Calculated properties

We ran r²SCAN on 4H-SiC (P63mc) and found that its highest linear electro-optical (Pockels) coefficient is 0.30 pm/V, its (n³r)_max is 5.09 pm/V and its maximum n³r/ε with ε along the applied field is 0.52 pm/V.
When HfTiO4 (P21212) is calculated with r²SCAN, the highest linear electro-optical (Pockels) coefficient is 10.9 pm/V, the (n³r)_max is 137 pm/V and the maximum n³r/ε with ε along the applied field is 1.86 pm/V.
We ran r²SCAN and r²SCAN+rVV10 on tetragonal AgZn₂GaTe₄ (I-42m) and found that its highest linear electro-optical (Pockels) coefficient is 5.96 pm/V, its (n³r)_max is 155 pm/V and its maximum n³r/ε with ε along the applied field is 14.0 pm/V.
When monoclinic TaNbO₅ (Cc) is calculated with r²SCAN, the highest linear electro-optical (Pockels) coefficient is 18.2 pm/V, the (n³r)_max is 216 pm/V and the maximum n³r/ε with ε along the applied field is 6.79 pm/V.
We ran r²SCAN and r²SCAN+rVV10 on orthorhombic TiO(IO₃)₂ (Cmc2₁) and found that its highest linear electro-optical (Pockels) coefficient is 25.2 pm/V, its (n³r)_max is 305 pm/V and its maximum n³r/ε with ε along the applied field is 13.5 pm/V.
When wurtz-stannite Cu₂MgSiSe₄ is calculated with r²SCAN, the highest linear electro-optical (Pockels) coefficient is 1.46 pm/V, the (n³r)_max is 28.5 pm/V and the maximum n³r/ε with ε along the applied field is 3.07 pm/V.
We ran r²SCAN on monoclinic Li₂In₂GeS₆ (Cc) and found that its highest linear electro-optical (Pockels) coefficient is 2.03 pm/V, its (n³r)_max is 21.3 pm/V and its maximum n³r/ε with ε along the applied field is 2.08 pm/V.
We ran r²SCAN on orthorhombic ZnBeS₂ (Pmc2₁) and found that its highest linear electro-optical (Pockels) coefficient is 0.89 pm/V, its (n³r)_max is 10.8 pm/V and its maximum n³r/ε with ε along the applied field is 1.32 pm/V.